First-principles data

Compound, Symmetry, Method, Remark, Net magnetic moment [μB/formula unit]
Co4MgCa, "F-43m, #216", r²SCAN+rVV10, another spin order may be lower, 5.91